[RS-DDH] InB3N4 (space group P-43m, cubic), +2% (111) biaxial strain, out-of-plane dimension fixed: calculated energy gap = 4.7 eV
[r2SCAN+rVV10 with HSE06 band edges] palladium(II) iodate (space group Pbca, orthorhombic), N incorporated on the O sublattice, equilibrated with the material's decomposition phases, lattice site 8c (0.12, 0.68, 0.61): E_f(q = -1, EF = E_VBM) = 5.67 eV